First-principles data

## gadolinium arsenate [I41/amd, #141]
SOGGA results
remark: other calculations of this phase find no net moment
magnetic moment per formula unit: 7.00 μB

## Ba2NiP2 (barium nickel phosphide) [I4/mmm, #139]
r²SCAN+rVV10 results
remark: another spin order may be lower
magnetic moment per formula unit: 1.98 μB

## intermetallic BaMgIrGa2 [P4/mmm, #123]
r²SCAN results
magnetic moment per formula unit: 0.47 μB

## lithium manganate(V) [Pmn21, #31]
r²SCAN results
remark: the magnetic order is undecided
magnetic moment per formula unit: 0.00 μB

## CaY2O4 [Fd-3m]
PBE results
magnetic moment per formula unit: 0.00 μB

## Mn4HTe2Br3 [P21, #4]
r²SCAN+rVV10 results
magnetic moment per formula unit: 0.00 μB

## VCoGe (vanadium cobalt germanide) [Pnma, #62]
r²SCAN results
magnetic moment per formula unit: 0.00 μB

## strontium orthoplumbate [Pbam, #55]
PBE results
magnetic moment per formula unit: 0.00 μB

## NiCoMnSe3 (nickel cobalt manganese selenide) [P21/m, #11]
r²SCAN+rVV10 results
magnetic moment per formula unit: 0.00 μB

## intermetallic RuCoAgAl [F-43m, #216]
PBEsol results
remark: another spin order may be lower
magnetic moment per formula unit: 1.83 μB

## NiNb2O6 [P1]
r²SCAN+U results
magnetic moment per formula unit: 0.00 μB

## Cs2Rh3Se4 (cesium rhodium selenide) [Fmmm, #69]
r²SCAN results
remark: the magnetic order is undecided
magnetic moment per formula unit: 0.00 μB